Computed values

We ran r2SCAN+rVV10 on monoclinic C<sub>10</sub>H<sub>9</sub>BrRu in No. 11 and found that its cell volume (Z = 2) is 425.9 Å³ and its volume per atom is 10.14 Å³.

When tetragonal ScTiSb in No. 129 is calculated with DFT (r2SCAN), the cell volume (6 atoms) is 125.9 Å³.

We ran optB88-vdW on PdHF6 in C2/m and found that its cell volume (Z = 2) is 184.9 Å³.

We ran DFT (PBEsol) on cubic Ti<sub>4</sub>Fe<sub>4</sub>CoIr<sub>3</sub>In<sub>4</sub> in No. 215 and found that its cell volume (16 atoms) is 227.4 Å³.

When Sc3Ni8Pt in R3m is calculated with DFT (r2SCAN), the cell volume (hexagonal axes, Z = 3) is 468.4 Å³.

We ran DFT (r2SCAN) on CsHgInF6 in Pmmm and found that its cell volume is 192.2 Å³, its number of atoms in the cell is 9 and its volume per atom is 21.36 Å³.

We ran PET-OMat-S (machine-learned potential) on rhombohedral CsRbPdH<sub>2</sub> in No. 160 and found that its cell volume (hexagonal axes) is 477.5 Å³, its number of formula units Z is 3 and its volume per atom is 31.83 Å³.

We ran r2SCAN+rVV10 on tetragonal Zr<sub>4</sub>TiSiSb<sub>2</sub> in No. 140 and found that its cell volume is 641.0 Å³ and its number of formula units Z is 4.

We ran DFT (r2SCAN) on tetragonal HfTiV<sub>2</sub>Ge<sub>2</sub> in No. 107 and found that its cell volume is 190.8 Å³ and its number of formula units Z is 2.

When modderite (CoAs) is calculated with PET-OMat-S (machine-learned potential), the cell volume (Z = 4) is 107.5 Å³.

When InGa2B2P5 in R3m is calculated with HSE12s, the cell volume (hexagonal axes, 30 atoms) is 529.1 Å³.

When orthorhombic AgInTe<sub>2</sub> in No. 33 is calculated with DFT (PBEsol), the cell volume (Z = 4) is 528.2 Å³ and the volume per atom is 33.01 Å³.

When Nb3Au in Pm-3n is calculated with r2SCAN+rVV10, the cell volume (8 atoms) is 142.9 Å³.

When TiZrCN in P4/mmm is calculated with DFT (r2SCAN), the cell volume is 45.58 Å³ and the number of formula units Z is 1.

We ran MACE-MPA-0 (machine-learned potential) on hexagonal Y<sub>3</sub>NiCu<sub>2</sub>Al<sub>3</sub> in No. 189 and found that its cell volume is 172.4 Å³ and its number of atoms in the cell is 9.

When W3MoO12 in P4 is calculated with PET-OMAD-S (machine-learned potential), the cell volume (16 atoms) is 218.1 Å³.